Simulation summary

Bi4GeS7 (space group P-3m1) was studied in Meep, on r²SCAN with the gap of HSE06, where its WGP ER (λ = 193 nm) equals 9.8 dB and its wire grid polarizer transmission (193 nm) equals 25 %.